First-principles data

According to LDA, ScSb3Se4S2 [No. 6] has a volume of the conventional unit cell (Z = 1) of 241.7 Å³.

At the SCAN level, full-Heusler AlTaRu2 shows a cell volume (Z = 4) of 229.8 Å³.

According to r2SCANh, Ti15GeS32 [No. 166] has a volume of the conventional unit cell (hexagonal axes, 144 atoms) of 2838 Å³.

According to MS-PBEl, MgTiPd4 [No. 65] has a conventional cell volume of 183.3 Å³, a number of atoms in the cell of 12 and a volume per atom of 15.27 Å³.

At the HSE06 level, Ba3CoO6 [No. 12] shows a cell volume of 317.3 Å³ and a number of formula units Z of 2.

At the LDA level, SnSSe [No. 156] shows a volume of the unit cell (Z = 3) of 208.4 Å³.

According to HSE06, Ba2PbUO6 [No. 225] has a cell volume V (40 atoms) of 716.9 Å³.

According to PBEsol, Nb2Ni4Al3Ge3 [No. 139] has a conventional cell volume of 319.2 Å³ and a number of atoms in the cell of 24.

According to PBE, CdZn2O3 [No. 146] has a unit cell volume (hexagonal axes, 36 atoms) of 498.1 Å³.

At the r2SCAN+SOC level, Zr2C (dizirconium carbide) [No. 164] shows a conventional cell volume of 52.38 Å³ and a number of formula units Z of 1.

According to r²SCAN, Ba8Pd3 [No. 148] has a conventional cell volume (hexagonal axes, 33 atoms) of 1524 Å³ and a volume per atom of 46.18 Å³.

At the r²SCAN level, CsY4Ni3C9 [No. 31] shows a cell volume V of 509.0 Å³ and a number of formula units Z of 2.

At the SevenNet-l3i5 (machine-learned potential) level, ReRu [No. 164] shows a unit cell volume of 57.49 Å³ and a number of atoms in the cell of 4.

At the HISS+SOC level, MoGeSi [No. 65] shows a unit cell volume (Z = 4) of 166.0 Å³.

According to LDA, alpha-dimagnesium tricarbide has a unit cell volume of 121.0 Å³ and a number of atoms in the cell of 10.

At the PBEsol level, AlBiO3 [No. 12] shows a unit-cell volume (20 atoms) of 241.7 Å³.

According to r2SCANh, LaTiNbO6 [Pna21] has a cell volume V (Z = 4) of 450.0 Å³.

At the r2SCAN+rVV10 level, Cd3GeO5 [P4/nmm] shows a unit cell volume (Z = 2) of 242.5 Å³ and a volume per atom of 13.47 Å³.

According to PBEsol, NaSe (disodium diselenide) [No. 12] has a unit cell volume of 193.5 Å³ and a number of atoms in the cell of 8.

According to r²SCAN, Co2IBr3 [No. 17] has a unit cell volume (12 atoms) of 387.4 Å³ and a volume per atom of 32.28 Å³.

At the r2SCAN+rVV10 level, NiMnS2 [No. 33] shows a cell volume of 297.9 Å³ and a number of formula units Z of 4.

At the r²SCAN level, HfWC2 [R-3m] shows a conventional cell volume (hexagonal axes) of 135.1 Å³, a number of atoms in the cell of 12 and a volume per atom of 11.26 Å³.

At the r²SCAN level, MgPtBe4 [F-43m] shows a unit cell volume of 243.8 Å³ and a number of atoms in the cell of 24.

At the r²SCAN level, ScGe2 [I41/amd] shows a cell volume V (24 atoms) of 441.4 Å³.